First-principles data

Ba3Zn5 intermetallic in P6_3/mmc / DFT-r2SCAN / energy above the ground-state hull 10 meV/atom / cohesive energy 1.89 eV/atom / density of states at the Fermi energy 0.67 per eV per atom / band value of the electronic specific heat coefficient 12.72 mJ/(mol K²) / mass density 5.55 g/cc
IrCoSb2O8 in P-1, (010)-plane biaxial strain: -1.5% / PBEsol+DMFT / electronic specific-heat coefficient γ 13.54 mJ/(mol K²)